Calculated properties

Formula	Space group	System	Theory	Remark	Result
CsRb2NpBr6	P21/c, no. 14	-	r²SCAN+U	-	Np-site μ_spin magnitude (incl. SOC) 3.65 μB; net μ_spin (SOC) 3.88 μB per formula unit
Se8S	C2, no. 5	-	r²SCAN+rVV10	-	computed energy gap 1.17 eV
Fr2ZrW3O12	C2, no. 5	Ba_Fr, at the chemical potential limit most favorable to the defect	r²SCAN with HSE06 band edges	further charges may be stable	formation energy (charge +1, Fermi level at VBM) -2.44 eV
ScCo2P2	P4/nmm, no. 129	-	r2SCAN	-	Sc 3d PDOS per atom integrated over occupied states 2.0; scandium 3d band centre (filled states only, Fermi level at zero) -2.62 eV; Co 3d PDOS per atom integrated over occupied states 8.0; cobalt 3d band centre (filled states only, Fermi level at zero) -2.29 eV; P 3p PDOS per atom integrated over occupied states 3.7; phosphorus 3p band centre (filled states only, Fermi level at zero) -5.13 eV
Ru4O3F9	P1, no. 1	-	r2SCAN	-	energy above the convex hull 4 meV atom⁻¹; E_coh per atom 4.32 eV/atom; density 5.35 g/cm3
Mg3InGaO6	R3m, no. 160	absolute temperature 600 K	r2SCAN	-	κ_L,a 12 W m-1 K-1; b-direction phonon thermal conductivity k_ph 12 W m-1 K-1; LTC along the c-axis 4.9 W m-1 K-1
K2AcReN4	I-4, no. 82	-	r²SCAN shifted to the HSE06 gap	-	photon energy hν at the 1 per micron onset of direct absorption 3.03 eV; computed optical absorption onset relative to E_g 0.27 eV; photon energy hν at the 10 per micron onset of direct absorption 3.30 eV; direct optical absorption coefficient α at λ = 589 nm 0.00 per μm; ideal solar cell efficiency for a 0.5 μm thick absorber with direct absorption only 4.4 %
ordered Cs0.5Rb0.5Pb	I41/acd, no. 142	-	r²SCAN+rVV10	-	enthalpy of formation -0.37 eV/atom
Nb6InSn	Pm-3, no. 200	-	PBEsol	-	V/N 18.2 Å³ per atom
HfZr2GeO8	P-42m, no. 111	-	r2SCAN	-	density 7.214 g/cm3; mean nearest-neighbour distance 1.956 Å; lattice parameter a 5.058 Å; lattice constant c 5.052 Å; ⟨d⟩ from the Ge site to its 4 NNs 1.782 Å
Co2Ni5Rh	Pbam, no. 55	-	r2SCAN	-	enthalpy of formation 0.00 eV/atom
K2Cu3Ge5O14	P-1, no. 2	-	r²SCAN+U+rVV10	-	density 4.46 g/cm3; E_compound − E_competing phases 26 meV atom⁻¹
InGeWO6	P42nm, no. 102	absolute temperature 300 K	r²SCAN+U	-	κ_L 15 W m-1 K-1; lattice thermal conductivity κ_l in the absence of isotopic disorder 15 W m-1 K-1; phonon thermal conductivity κ_ph in grains of size 100 nm 8.7 W m-1 K-1; lattice component of thermal diffusivity 5.4 mm²/s; isochoric heat capacity Cv 2.76 MJ/(m³ K); anharmonic linewidth/frequency (heat-capacity-weighted, %) 1.4
CoNb2O6	Pbcn	-	r²SCAN+U	-	paramagnetic Curie–Weiss temperature 7.9 K
Cs2Cu2US4	C2/m, no. 12	-	r²SCAN+rVV10	-	conduction-band effective mass along b 4.7 m_e; effective mass of conduction electrons along a direction inclined 4° to the reciprocal lattice vector a* 16 m_e; m_e* at 4° from c 31 m_e
MgHf2O5	Cmcm, no. 63	-	r²SCAN shifted to the HSE06 gap	-	long-wavelength refractive index 1.86; optical permittivity ε_opt 3.47; optical constant n at 589 nm 1.89; birefringence Δn at long wavelengths 0.051; optical birefringence at 589 nm 0.054; Abbe's number 50
AlSb2O4Br	P4/mmm, no. 123	-	LDA	-	harmonic average of the effective mass of holes over crystal directions 0.614 m_e
perovskite LaInO3	-	Co_In, at the chemical potential limit most favorable to the defect	r²SCAN with HSE06 band edges	-	formation energy (charge +3, Fermi level at VBM) -1.72 eV; formation energy (charge +1, Fermi level at VBM) -0.75 eV; formation energy (charge 0, Fermi level at VBM) 0.75 eV; formation energy (charge -1, Fermi level at VBM) 2.94 eV; formation energy (charge -2, Fermi level at VBM) 7.35 eV
Rb2Li2CeSe4	C2/m	-	r²SCAN+rVV10	-	elastic stiffness constant C11 61.9 GPa; elastic stiffness constant C12 15.1 GPa; elastic stiffness constant C13 19.3 GPa; elastic stiffness constant C22 64.9 GPa; elastic stiffness constant C23 19.0 GPa; elastic stiffness constant C33 47.2 GPa
Zr3NiCuAuAl3	P-6, no. 174	-	r2SCAN	-	DOS(E_F) 0.39 per eV per atom
TiPt6Zn	P4/mmm, no. 123	-	r2SCAN	-	N_3d(E_F) of Ti in states/(eV·Ti atom) 0.27; N_5d(E_F) of Pt in states/(eV·Pt atom) 0.76; N_3d(E_F) of Zn in states/(eV·Zn atom) 0.006
VIr4Ga3	I4/mmm, no. 139	-	r²SCAN with spin–orbit coupling	-	MAE/V 0.20 MJ/m³; magneto-crystalline anisotropy energy E_MCA 0.14 meV per magnetic atom
Cs2Rb2TeSe	Imma	-	MACE-MPA-0 (machine-learned potential)	-	V/N 51.1 Å³ per atom
amorphous Zn0.71Ge0.15W0.14O1.43	-	-	r²SCAN+rVV10	a learned potential made the glass	density 5.78 g/cm3